{"formula": "orthorhombic La4AuGa3", "sg": "No. 25", "xc": "r2SCAN", "permittivity at 633 nm (ε1)": -1.2, "permittivity at 633 nm (ε2)": 20}
{"formula": "rhombohedral La4Y3ScTe8", "sg": "No. 166", "xc": "r2SCAN+rVV10", "permittivity at 633 nm (ε1)": -0.92, "permittivity at 633 nm (ε2)": 3.6}
{"formula": "monoclinic Y3Ni4In2", "sg": "No. 12", "xc": "r2SCAN", "permittivity at 633 nm (ε1)": -2.9, "permittivity at 633 nm (ε2)": 17}
{"formula": "MgZr3Pd12", "sg": "P4/mmm", "xc": "r2SCAN", "permittivity at 633 nm (ε1)": 24, "permittivity at 633 nm (ε2)": 42}
{"formula": "Ni2Cu6Au", "sg": "R-3m", "xc": "r2SCAN", "permittivity at 633 nm (ε1)": -11, "permittivity at 633 nm (ε2)": 22}
{"formula": "ScNiBN", "sg": "P4/nmm", "xc": "r2SCAN", "permittivity at 633 nm (ε1)": 3.1, "permittivity at 633 nm (ε2)": 7.4}
{"formula": "ScCu2Zn2", "sg": "P21/m", "xc": "r2SCAN", "permittivity at 633 nm (ε1)": -5.0, "permittivity at 633 nm (ε2)": 21}
{"formula": "ScTaRh6", "sg": "Fm-3m", "xc": "r2SCAN", "permittivity at 633 nm (ε1)": -4.4, "permittivity at 633 nm (ε2)": 24}
{"formula": "orthorhombic Y6CuZn5", "sg": "No. 65", "xc": "r2SCAN", "permittivity at 633 nm (ε1)": 1.8, "permittivity at 633 nm (ε2)": 16}
{"formula": "orthorhombic Cu3Au4Ga", "sg": "No. 65", "xc": "r2SCAN", "permittivity at 633 nm (ε1)": -13, "permittivity at 633 nm (ε2)": 14}
{"formula": "Pd3PtZn4", "sg": "Pmmm", "xc": "r2SCAN", "permittivity at 633 nm (ε1)": -6.2, "permittivity at 633 nm (ε2)": 10}
{"formula": "tetragonal YPd5Ge", "sg": "No. 123", "xc": "r2SCAN", "permittivity at 633 nm (ε1)": 6.8, "permittivity at 633 nm (ε2)": 27}
{"formula": "hexagonal HfTaNi6", "sg": "No. 187", "xc": "r2SCAN", "permittivity at 633 nm (ε1)": 9.3, "permittivity at 633 nm (ε2)": 32}
{"formula": "orthorhombic BaNiZn3", "sg": "No. 63", "xc": "r2SCAN", "permittivity at 633 nm (ε1)": -4.6, "permittivity at 633 nm (ε2)": 18}
{"formula": "tetragonal Sr2PtZn4Ga3", "sg": "No. 115", "xc": "r2SCAN", "permittivity at 633 nm (ε1)": -5.6, "permittivity at 633 nm (ε2)": 18}
{"formula": "Cu2AlS3", "sg": "Cc", "xc": "r2SCAN", "permittivity at 633 nm (ε1)": 2.6, "permittivity at 633 nm (ε2)": 0.66}
{"formula": "Rh5IrGa6", "sg": "Immm", "xc": "r2SCAN", "permittivity at 633 nm (ε1)": 5.4, "permittivity at 633 nm (ε2)": 14}
{"formula": "orthorhombic Ca2Pt2Cu", "sg": "No. 71", "xc": "r2SCAN", "permittivity at 633 nm (ε1)": -0.74, "permittivity at 633 nm (ε2)": 11}
{"formula": "trigonal Sc3PdZn2", "sg": "No. 164", "xc": "r2SCAN", "permittivity at 633 nm (ε1)": -1.4, "permittivity at 633 nm (ε2)": 11}
{"formula": "monoclinic Y6Ge2TeS3", "sg": "No. 12", "xc": "r2SCAN", "permittivity at 633 nm (ε1)": 4.2, "permittivity at 633 nm (ε2)": 8.7}
{"formula": "hexagonal AuIn6Sn2", "sg": "No. 189", "xc": "r2SCAN", "permittivity at 633 nm (ε1)": -34, "permittivity at 633 nm (ε2)": 29}
{"formula": "tetragonal WMnIr6", "sg": "No. 123", "xc": "r2SCAN", "permittivity at 633 nm (ε1)": 11, "permittivity at 633 nm (ε2)": 45}
{"formula": "tetragonal Ru2HfSn", "sg": "No. 123", "xc": "r2SCAN", "permittivity at 633 nm (ε1)": 14, "permittivity at 633 nm (ε2)": 15}
{"formula": "C40 tantalum disilicide", "xc": "r2SCAN", "permittivity at 633 nm (ε1)": 20, "permittivity at 633 nm (ε2)": 15}
{"formula": "ZrGe", "sg": "Cmcm", "xc": "r2SCAN", "permittivity at 633 nm (ε1)": 3.8, "permittivity at 633 nm (ε2)": 19}
{"formula": "hexagonal Pt9Ga3B4", "sg": "No. 190", "xc": "r2SCAN", "permittivity at 633 nm (ε1)": 7.3, "permittivity at 633 nm (ε2)": 18}
{"formula": "tetragonal NbWIr2", "sg": "No. 123", "xc": "r2SCAN", "permittivity at 633 nm (ε1)": 11, "permittivity at 633 nm (ε2)": 26}
{"formula": "tetragonal Ca2IrGe2", "sg": "No. 127", "xc": "r2SCAN", "permittivity at 633 nm (ε1)": 7.2, "permittivity at 633 nm (ε2)": 17}
{"formula": "orthorhombic NbRuPd2", "sg": "No. 51", "xc": "r2SCAN", "permittivity at 633 nm (ε1)": 2.9, "permittivity at 633 nm (ε2)": 40}
{"formula": "Ba2Ag4Zn3In", "sg": "P-4m2", "xc": "r2SCAN", "permittivity at 633 nm (ε1)": -13, "permittivity at 633 nm (ε2)": 17}
{"formula": "tetragonal SrMg2PtIn", "sg": "No. 107", "xc": "r2SCAN", "permittivity at 633 nm (ε1)": -11, "permittivity at 633 nm (ε2)": 9.4}
{"formula": "tetragonal Sc2RuGa8", "sg": "No. 123", "xc": "r2SCAN", "permittivity at 633 nm (ε1)": 1.0, "permittivity at 633 nm (ε2)": 31}